Simulation summary

Q: What does PBEsol give for Fe2Pd2Al (R-3m, rhombohedral)?
A: The unit cell volume (hexagonal axes) is 197.4 Å³ and the number of formula units Z is 3.

Q: What does PBEsol give for LiMgPdSn (F-43m, cubic)?
A: The unit cell volume is 265.5 Å³ and the number of atoms in the cell is 16.

Q: What does PBE+D3(BJ) give for CdZnSe2 (P3m1, trigonal)?
A: The unit cell volume is 101.6 Å³, the number of formula units Z is 1 and the volume per atom is 25.40 Å³.

Task: estimate the r²SCAN result for LaIrGe3 (I4mm, tetragonal).
Answer: unit cell volume (Z = 2) 199.8 Å³

Q: What does PET-OMat-S (machine-learned potential) give for Ag2Cu2In (R-3m, rhombohedral)?
A: The unit cell volume (hexagonal axes, Z = 3) is 253.6 Å³.

Task: estimate the r²SCAN result for BaIrO4 (P-1, triclinic).
Answer: unit cell volume (12 atoms) 197.4 Å³

Q: What does PBE give for MnFe4 (I4/mmm) (remark: doubtful)?
A: The unit cell volume is 113.2 Å³, the number of atoms in the cell is 10 and the volume per atom is 11.32 Å³.

Q: What does PBEsol give for Mg4ZnTe5 (R3m, rhombohedral)?
A: The unit cell volume (hexagonal axes) is 967.9 Å³ and the number of atoms in the cell is 30.

Q: What does PBE give for VNbCN (P3m1, trigonal)?
A: The unit cell volume (Z = 1) is 39.72 Å³.

Q: What does MACE-MPA-0 (machine-learned potential) give for GePb5C5Sn (Cm, monoclinic)?
A: The unit cell volume is 485.7 Å³ and the number of atoms in the cell is 24.

Q: What does r²SCAN+rVV10 give for Ag2MgSiSe4 (I-42m)?
A: The unit cell volume (Z = 2) is 397.0 Å³.

Q: What does r²SCAN give for Rh2Ag3Zn3 (Pmma)?
A: The unit cell volume (Z = 2) is 238.2 Å³ and the volume per atom is 14.89 Å³.

Task: estimate the r²SCAN result for SrAlGe (P63/mmc, hexagonal).
Answer: unit cell volume (Z = 2) 153.1 Å³

Task: estimate the PBEsol result for La2YAlO6 (R-3, rhombohedral).
Answer: unit cell volume (hexagonal axes, 30 atoms) 391.1 Å³ and volume per atom 13.04 Å³

Task: estimate the PBEsol result for Ag2ZrCl6 (R-3, rhombohedral).
Answer: unit cell volume (hexagonal axes) 658.2 Å³ and number of atoms in the cell 27

Task: estimate the PBE result for TaVS5 (Pm).
Answer: unit cell volume 155.5 Å³, number of formula units Z 1 and volume per atom 22.22 Å³

Task: estimate the r²SCAN result for Sr3GeO5 (I4/mcm).
Answer: unit cell volume 532.1 Å³ and number of atoms in the cell 36

Q: What does rMS-RPBEl give for RbLiCdS2 (I-4m2)?
A: The unit cell volume is 262.6 Å³, the number of formula units Z is 2 and the volume per atom is 26.26 Å³.

Q: What does r²SCAN+rVV10 give for Pd3PtAs8 (P21/c, monoclinic)?
A: The unit cell volume (Z = 2) is 432.0 Å³.

Task: estimate the PET-MAD-S 1.6 (machine-learned potential) result for HfAsN (P4/nmm, tetragonal).
Answer: unit cell volume (Z = 2) 100.2 Å³

Task: estimate the r²SCAN result for YPd4 (I4/m, tetragonal).
Answer: unit cell volume 169.1 Å³ and number of atoms in the cell 10

Task: estimate the r²SCAN+rVV10 result for InBi2 (P-3m1).
Answer: unit cell volume 94.47 Å³, number of formula units Z 1 and volume per atom 31.49 Å³

Task: estimate the HSE06 result for Ta4Pd5Pt (Cmmm, orthorhombic).
Answer: unit cell volume (20 atoms) 316.8 Å³

Q: What does rev-vdW-DF2 give for CdZnSSe (P-6m2)?
A: The unit cell volume is 161.9 Å³ and the number of formula units Z is 2.

Q: What does rVV10 give for C9H7As3 (P-1)?
A: The unit cell volume is 516.7 Å³ and the number of atoms in the cell is 38.

Task: estimate the r²SCAN result for Ho5Ni3Be (Imm2, orthorhombic).
Answer: unit cell volume 375.3 Å³ and number of formula units Z 2

Task: estimate the r²SCAN result for Cd3O2Se (P-3m1, trigonal).
Answer: unit cell volume 96.89 Å³, number of atoms in the cell 6 and volume per atom 16.15 Å³

Task: estimate the HSE06+D3 result for HgCd3Ge2S8 (P-4).
Answer: unit cell volume 337.1 Å³ and number of atoms in the cell 14

Task: estimate the r²SCAN result for NaCl-type GaAs.
Answer: unit cell volume (Z = 4) 151.7 Å³

Q: What does PBEsol give for CdHg3ZnS5 (R3m, rhombohedral)?
A: The unit cell volume (hexagonal axes, 30 atoms) is 718.4 Å³.

Task: estimate the PBEsol result for Sr2Mo2CP2 (C2/m, monoclinic).
Answer: unit cell volume (Z = 2) 271.9 Å³

Task: estimate the r²SCANh result for Ti7SiO16 (R-3, rhombohedral).
Answer: unit cell volume (hexagonal axes, Z = 3) 660.2 Å³ and volume per atom 9.170 Å³